{"compound": "Ca1 H6 O6 Sn2", "space_group": "R-3, no. 148", "method": "TASK", "calculated bandgap [eV]": 4.72}
{"compound": "Au1 In1 Ni2 Sn4", "space_group": "P-3m1, no. 164", "system": "ε_biax = +1% in the (11-20) plane", "method": "PBEsol", "calculated bandgap [eV]": 0.00}
{"compound": "(100) ordered Mg0.25Hg0.75Te surface", "space_group": "P-43m, no. 215", "system": "half a layer of Hg termination above 2 Te, from the bulk band edges", "method": "r²SCAN+rVV10", "surface IP [eV]": 5.21}
{"compound": "Ag5 Dy1 F8", "space_group": "I-4, no. 82", "method": "r²SCAN shifted to the HSE06 gap", "RI at 589 nm (polarization ⊥ c)": 1.83, "c-axis refractive index at 589 nm": 1.82}
{"compound": "Bi1 Mo1 Sb1", "space_group": "I4/mmm, no. 139", "system": "ε_biax = +1.5% in the (001) plane, all other strains zero", "method": "LDA", "density of electronic states g(E) within roughly 0.2 eV on either side of the Fermi level [states/eV per atom]": 0.575}
{"compound": "Au2 Bi1 Ga1", "space_group": "Pmmn, no. 59", "method": "r²SCAN", "D(EF) [per eV per atom]": 0.36}
{"compound": "YbAgGe", "space_group": "P-62m", "method": "AM05", "total magnetic moment per atom [μ_B/atom]": 0.00}
{"compound": "B4 Ba2 Se13", "space_group": "P2_1/c, no. 14", "system": "Ba-site vacancy, 4e site at (0.1, 0.1, 0.22), most favorable growth conditions for the defect", "method": "r²SCAN with HSE06 band edges", "ΔHf (EF = E_VBM + Eg/2) [eV]": 0.27}
{"compound": "Co2 Pt1 Si2", "space_group": "P4/mbm, no. 127", "method": "HSE06", "remark": "doubtful: it includes the strain energy of another functional's geometry", "heat of formation [eV atom⁻¹]": -0.31}
{"compound": "La1 Mg1 Y1 Zn1", "space_group": "P4mm, no. 99", "method": "r²SCAN", "bulk elastic modulus [GPa]": 44}
{"compound": "3R-MoS2", "space_group": "R3m", "system": "Mo on S's site, site 3a at 0 0 0.25", "method": "r²SCAN+rVV10 with HSE06 band edges", "zero-phonon energy for hole capture at a centre of charge -1 [eV]": 0.85, "dFC (hole capture, initial charge state -1) [eV]": 0.13, "average phonon energy ⟨ħω⟩ for hole trapping at a defect of charge -1 [meV]": 17, "luminescence band maximum for radiative capture of a hole by the defect with charge -1 [eV]": 0.72, "full width at half maximum of the emission band at room temperature for hole capture at charge -1 [eV]": 0.20}
{"compound": "B2 Ga1 O6 Y1", "space_group": "R-3, no. 148", "system": "temperature: 300, grain: 20, mass of: Ga, mass: 27.0", "method": "Boltzmann equation in r²SCAN, with Ga's mass set to 27", "κl,avg (T = 300 K, grain size 20 nm, BTE/r2SCAN, mass of one species altered) [W/mK]": 4.40}
{"compound": "Ac1 B4 Cr3 O12", "space_group": "R32, no. 155", "method": "HSE06", "calculated bandgap [eV]": 4.88}
{"compound": "CaPt2GeSi", "space_group": "P4/nmm", "method": "MACE-MPA-0 (machine-learned potential)", "volume [A^3/atom]": 18.5}
{"compound": "tetragonal Sn(110) on a cubic YB12(110) substrate, coincidence cell 3", "method": "r²SCAN+rVV10", "separation work [J/m2]": 2.18, "minimum distance across the interface d_min [Å]": 2.34, "work function difference (Sn minus YB12) [eV]": 0.989}
{"compound": "C2/m Ga2O3(100) on Fm-3m MgSe(100)", "method": "r²SCAN+rVV10", "separation work [J/m2]": 0.465, "minimum distance across the interface d_min [Å]": 2.07, "interface dipole [eV]": -0.0318}